Q: What does r2SCAN give for Cr3Rh2N (P4132) (remark: metallic, and in good metals electrons carry most of the heat)?
A: The Pugh's ratio B/G is 2.06, the longitudinal wave speed c$_L$ is 5.78 km/s, the speed of sound (transverse waves) is 3.14 km/s, the average speed of sound is 3.50 km/s, the Debye characteristic temperature is 453 K and the lower limit of lattice thermal conductivity is 1.3 W/m·K.

Q: What does r2SCAN+rVV10 give for Ag$_2$Hg$_7$P$_8$I$_6$ (C2/m)?
A: The Pugh's ratio B/G is 2.69, the longitudinal wave speed c$_L$ is 3.32 km/s, the speed of sound (transverse waves) is 1.65 km/s, the average speed of sound is 1.86 km/s, the Debye characteristic temperature is 187 K and the lower limit of lattice thermal conductivity is 0.42 W/m·K.